Calculated properties

At the r2SCAN with spin-orbit coupling level, triclinic RuSi₄P₄ [P1] shows a valley splitting at the valence band maximum (r2SCAN) of 0.000 meV.

According to r2SCAN with spin-orbit coupling, cubic TiAuAl [F4̄3m] has a valley splitting at the valence band maximum (r2SCAN) of 0.000 meV.

According to r2SCAN with spin-orbit coupling, orthorhombic Rb₄CuAlTe₄ [I222] has a valley splitting at the valence band maximum (r2SCAN) of 0.000 meV.